Simulation summary

[r2SCAN meta-GGA] TiCr6Mn2 in C2/m: cohesion energy = 3.54 eV per atom, total DOS at the Fermi energy = 0.42 per eV per atom, unenhanced Sommerfeld coefficient γ = 8.82 mJ/(mol K²), density ρ = 6.42 g/cm3
[r2SCAN meta-GGA] CaV2Al4 in I4/mmm: cohesion energy = 4.01 eV per atom, total DOS at the Fermi energy = 0.24 per eV per atom, unenhanced Sommerfeld coefficient γ = 3.92 mJ/(mol K²), density ρ = 3.38 g/cm3
[r2SCAN meta-GGA] Nb4Mn3Fe in Pmmm: cohesion energy = 4.97 eV per atom, total DOS at the Fermi energy = 0.49 per eV per atom, unenhanced Sommerfeld coefficient γ = 9.20 mJ/(mol K²), density ρ = 8.61 g/cm3
[r2SCAN meta-GGA] C15 GdFe2 in Fd-3m: cohesion energy = 4.45 eV per atom, total DOS at the Fermi energy = 0.85 per eV per atom, unenhanced Sommerfeld coefficient γ = 5.97 mJ/(mol K²), density ρ = 8.88 g/cm3
[r2SCAN meta-GGA] MgIn8 in I4/mmm: cohesion energy = 2.35 eV per atom, total DOS at the Fermi energy = 0.34 per eV per atom, unenhanced Sommerfeld coefficient γ = 7.20 mJ/(mol K²), density ρ = 6.86 g/cm3
[r2SCAN meta-GGA] Sr2Ca in C2/m: cohesion energy = 1.89 eV per atom, total DOS at the Fermi energy = 0.50 per eV per atom, unenhanced Sommerfeld coefficient γ = 3.54 mJ/(mol K²), density ρ = 2.29 g/cm3
[r2SCAN meta-GGA] Ti3Mn2Ga in P4/mmm: cohesion energy = 4.17 eV per atom, total DOS at the Fermi energy = 0.45 per eV per atom, unenhanced Sommerfeld coefficient γ = 6.36 mJ/(mol K²), density ρ = 6.43 g/cm3
[r2SCAN meta-GGA] In9Ga2Bi in P4/mmm: cohesion energy = 2.40 eV per atom, total DOS at the Fermi energy = 0.45 per eV per atom, unenhanced Sommerfeld coefficient γ = 12.8 mJ/(mol K²), density ρ = 7.46 g/cm3, E_form (SOC) = 0.059 eV per atom